rhombohedral N$_2$Ti$_3$ (R$\bar{3}$c) by DFT-r2SCAN -> clean-limit λ$_L$ (r2SCAN, SOC-corrected where applicable) 79 nm, clean-limit coherence length 973 nm, λ × mean-squared phonon energy from r2SCAN (SOC correction included, if any) 569 meV², α²F-weighted log-average phonon energy from r2SCAN, including any correction for SOC 32.9 meV